At the DFT-r2SCAN level, rhombohedral Bi3O4F (R-3m) shows a mh (∥ ab) of 2.2 mₑ and a hole eff. mass (c direction) of 3.4 mₑ.

At the DFT-r2SCAN level, the (11-20) surface of rhombohedral SrBiO3 (strontium bismuth oxide) (R3) (terminated by 2 O, with O beneath, from the bulk band edges) shows a surface ionization potential of 5.47 eV.

According to DFT-PBEsol, the (101) surface of Ru2PtGa3 (P4/mmm) (8.6 Å film) has a theoretical band gap of 0.00 eV.

At the DFT-r2SCAN level, hexagonal intermetallic HoRhIn (P-62m) shows a CIELAB lightness of 74, an a* value of 1, a color parameter b* of -6 and a chroma C* of 6.

At the DFT-r2SCAN level, trigonal In3O2 (indium oxide) (P-3m1) shows a V/N of 18.3 Å3/atom.

According to r2SCAN+U, triclinic La5CoRe3O16 (lanthanum cobalt rhenium oxide) (P-1) has an EFG tensor eigenvalue Vzz for Co of -9.65 ×10²¹ V/m², a (Vxx − Vyy)/Vzz at the Co site of 0.82, a Co NQCC (absolute value) of 98.0 MHz and a highest-frequency Co NQR line of 19.5 MHz.

According to DFT-r2SCAN, rhombohedral Gd6BiO12 (gadolinium bismuth oxide) (R-3) (remark: without LO-TO splitting) has a highest phonon wavenumber at q = 0 (without LO–TO splitting) of 617 cm^-1.

At the DFT-HSE06 level, monoclinic ZnSn2As3 (zinc tin arsenide) (Cc) shows a theoretical band gap of 0.00 eV.

According to r2SCAN+rVV10, monoclinic Sr3Se2I2 (C2/m) has a hole effective mass along a* of 0.88 mₑ, a hole effective mass along b of 1.6 mₑ and a hole eff. mass (c direction) of 5.5 mₑ.

At the DFT-r2SCAN level, ErZnTl (P63/mmc) shows a V/N of 22.2 Å3/atom.

At the r2SCAN+rVV10 level, monoclinic C2H8AsNO3 (P21) shows a ΔE_hull of 114 meV atom⁻¹, a cohesive energy (E_coh) of 3.97 eV/atom and a density of 2.11 g cm⁻³.

According to HSE06+SOC, holes in TeS2O8 (C2/m) has a thermopower at 600 K for a doping level of 1e+18 cm⁻³ of 800 μV K⁻¹, a thermopower at 600 K for a doping level of 1e+19 cm⁻³ of 601 μV K⁻¹, a thermopower at 600 K for a doping level of 1e+20 cm⁻³ of 403 μV K⁻¹ and a thermopower at 600 K for a doping level of 1e+21 cm⁻³ of 201 μV K⁻¹.

According to DFT-r2SCAN, rhombohedral intermetallic FrRb3Au4 (R-3m) has an EFG tensor eigenvalue Vzz for Fr of -0.54 ×10²¹ V/m² and a (Vxx − Vyy)/Vzz at the Fr site of 0.00.

According to HSEsol, hexagonal intermetallic ZrAuAl (P63/mmc) has a theoretical band gap of 0.00 eV.

According to DFT (LDA), CdI2-type NiO2 (remark: doubtful: it relaxed to a cell whose proportions differ from the given one's by over 8%) has a lowest ω_opt(Γ) (< 0 if imaginary) of 519.3 cm^-1.

According to rVV10, Pb substituting for Ag in AgNCO (P21/m) (1 in 8) has a M_tot per cell of 0.992 μB and a max. atomic spin moment ms of 0.172 μB.

According to r2SCAN+U+rVV10, rhombohedral TlCo2CrCl8 (thallium cobalt chromium chloride) (R-3) has an electron effective mass in the ab plane of 6.1 mₑ and an electron effective mass along c of 2.6 mₑ.

According to r2SCAN with HSE06 band edges, a F monovacancy (V_F) in tetragonal SrZnAsF (P4/nmm) has a no. of unpaired electrons for defect charge +1 of 0.00 and a no. of unpaired electrons for defect charge 0 of 1.

According to LC-ωPBE, cubic perovskite SrSiO3 (+3% uniaxial strain along [110], other dimensions held) has a theoretical band gap of 9.96 eV.

At the MACE-MPA-0 (machine-learned potential) level, Sr2CaAu2 (P4/mbm) (remark: without LO-TO splitting) shows a highest phonon wavenumber at q = 0 (without LO–TO splitting) of 134 cm^-1.

At the r2SCAN+rVV10 level, Pm-3m ZrRu(111) on P21/c NdS2(011) (remark: this method failed a lab check: work of separation) shows an interfacial work of separation of 2.91 J m-2.

At the DFT-r2SCAN level, substitutional C on Ge or Si sites at the Ge/Si0.25Ge0.75(001) interface (1.59×10¹⁴ per cm²) (remark: the alloy is an ordered stand-in) shows an interfacial segregation energy relative to bulk Si0.25Ge0.75 of -0.02 eV, an impurity energy at the interface relative to the Ge interior of -0.13 eV, an energy of transfer from bulk Si0.25Ge0.75 to bulk germanium of 0.11 eV and a change in the band offsets of Ge relative to Si0.25Ge0.75 of -0.01 eV.

At the DFT-HSE06 level, lisiguangite (BiCuPtS3) shows a theoretical min. direct gap of 1.33 eV, a theoretical band gap with SOC of 0.97 eV and a theoretical minimum direct band gap with spin-orbit coupling of 1.00 eV.

At the r2SCANh level, rhombohedral AgBiTe2 (silver bismuth telluride) (R-3m) shows a theoretical min. direct gap of 1.58 eV, a density of 8.03 g cm⁻³ and an energy above the lowest-energy combination of other phases of 27 meV atom⁻¹. Measurements on AgBiTe2 (rocksalt (B1), Fm-3m) find a band gap of 0.3 eV. Measurements on AgBiTe2 (room-temperature phase, hexagonal) find a density of 8.3 g/cm³ (298 K, not thermodynamically stable, X-ray).

At the HSE06+SOC level, CB electrons in orthorhombic BaUSi2O8 (Cmcm) (remark: The electrons are so heavy that they may hop rather than move in bands, which the calculation assumes) shows a thermopower at 300 K for a doping level of 1e+18 cm⁻³ of -798 μV K⁻¹, a thermopower at 300 K for a doping level of 1e+19 cm⁻³ of -600 μV K⁻¹, a thermopower at 300 K for a doping level of 1e+20 cm⁻³ of -401 μV K⁻¹ and a thermopower at 300 K for a doping level of 1e+21 cm⁻³ of -196 μV K⁻¹.

According to HSE06, corrected for spin-orbit coupling, wurtz-kesterite Li2ZnSnSe4 has a theoretical min. direct gap of 2.49 eV. Experiment gives Li2ZnSnSe4 (Pc) a band gap of 2.0 eV (monoclinic).

At the r2SCAN+rVV10 level, BaY2Hf4Se12 (C2/m) shows a V/N of 28.8 Å3/atom.

At the HISS level, cubic FeRhCoSi (iron rhodium cobalt silicide) (F-43m) (remark: without LO-TO splitting) shows a highest phonon wavenumber at q = 0 (without LO–TO splitting) of 296 cm^-1.

According to DFT-r2SCAN, orthorhombic Co2CuGe2 (cobalt copper germanide) (Pmma) has a magnetic moment per atom of 0.18 μ_B/atom.

At the DFT-HSE06 level, tetragonal intermetallic ZnNbPt2 (P4/mmm) (on the lattice of MgNbPt2) shows a theoretical band gap of 0.00 eV.

At the DFT-r2SCAN level, hexagonal intermetallic RhCo3 (P63/mmc) shows a lowest ω_opt(Γ) (< 0 if imaginary) of 66.04 cm^-1.

At the r2SCAN+rVV10 level, orthorhombic La4AlSbN (Cmcm) shows a mean Bader charge on lanthanum atoms of 1.34 e, a mean Bader charge on aluminum atoms of -1.72 e, a mean Bader charge on antimony atoms of -1.82 e and a mean Bader charge on nitrogen atoms of -1.80 e.